DFT results

Within r2SCAN with HSE06 band edges, NbRh3 on N-terminated diamond(001) (remark: this method failed its lab check) is found to have an n-SBH of 3.39 eV and a p-SBH of 1.91 eV.

Within r2SCAN with HSE06 band edges, TiRu on CdS(0001) (remark: this method failed its lab check) is found to have an n-SBH of 0.17 eV and a p-SBH of 1.99 eV.